Calculated properties

r2SCAN+SOC gives ZnCu<sub>6</sub>Ge (P-6m2) a density of states within about 0.2 eV of the Fermi level of 0.285 states/eV per atom.

HSE06 + spin-orbit coupling predicts that electrons in InLaO<sub>3</sub> (P6<sub>3</sub>/mmc) has a Seebeck coefficient at 300 K (doping 1e+18 per cm³) of -373 μV/K, a Seebeck coefficient at 300 K (doping 1e+19 per cm³) of -185 μV/K and a Seebeck coefficient at 300 K (doping 1e+20 per cm³) of -59 μV/K.